compound; space group; functional; remark; result
NbTiO4; No. 51; LDA; -; magnetic moment per formula unit 0.00 μB
HgTl2Br4; No. 123; r2SCAN; -; magnetic moment per formula unit 0.00 μB
LiNaTe; No. 186; r2SCAN; -; net moment 0.00 μB/formula unit
RuHfSr2O6; No. 87; PBEsol; -; total magnetic moment 2.0 μB per formula unit
Sn3CaSr5; No. 44; PBE; -; total spin moment 0.00 μB/formula unit
Cr3Ag2Se4S2Te; No. 143; HSE06; another spin order may be lower; net moment per formula unit 4.00 μB
GdB6; Pm-3m; LDA; other calculations of this phase find no net moment; net magnetic moment 6.72 μB/formula unit
HfRa2O4; No. 55; HSE06; -; total magnetic moment 0.00 μB/formula unit
anti-CdI2-type Ti2O; No. 164; optB86b-vdW; -; total spin moment per formula unit 0.00 μB
Bi2Sb2S3; No. 166; r²SCAN+D4; -; total magnetic moment per formula unit 0.00 μB
Ti3P-type Nb3Si; No. 86; revTPSS; -; magnetic moment 0.00 μB per formula unit
Pt7Rh4Ru; No. 164; r2SCAN; -; magnetic moment 0.00 μB per formula unit
Hf6Rh16Si7; Fm-3m; r2SCAN; -; magnetic moment 0.00 μB/formula unit
stannite-type InMn2CuSe4; -; HSE06; -; total spin moment per formula unit 0.00 μB
TiFe5O9; No. 9; r2SCAN; -; net magnetic moment 0.00 μB/formula unit
B2 WTa; -; r2SCAN; -; magnetic moment per formula unit 0.00 μB